Computed values

AgCuBi (C2/m) | DFT-r2SCAN | average distance from the Cu site to its 8 nearest neighbors: 2.745 angstrom